First-principles data

r2SCAN predicts that Cu2Si2As3P [P21/m] has a root-mean-square Fermi velocity of 2.95 10⁵ m/s, a plasma frequency along a of 0.87 eV, a plasma frequency along b of 1.58 eV and a plasma frequency along c of 0.78 eV.